First-principles data

When the cesium gallium oxide CsGaO2 [Pbca] is calculated with r2SCAN meta-GGA, the enthalpy of formation is -1.98 eV per atom.

We ran r2SCAN meta-GGA on La2RhAu3Ga4 [P-4m2] and found that its enthalpy of formation is -0.77 eV per atom.

When KBiGe2Cl8 [P-1] is calculated with r2SCAN+rVV10, the enthalpy of formation is -1.24 eV per atom.

We ran GGA-PBEsol on Sr2GeNAs [P2_1/m] and found that its enthalpy of formation is -0.80 eV per atom.

We ran r2SCAN meta-GGA on Cu2HgGeSe3S [Cm] and found that its enthalpy of formation is -0.32 eV per atom.

When ScCu5 [F-43m] is calculated with r2SCAN meta-GGA, the enthalpy of formation is -0.17 eV per atom.

When C16H16BeN2O3 [P-1] is calculated with r2SCAN+rVV10, the enthalpy of formation is -0.28 eV per atom.

When C9H18N2O3S [P2_1] is calculated with r2SCAN+rVV10, the enthalpy of formation is -0.31 eV per atom.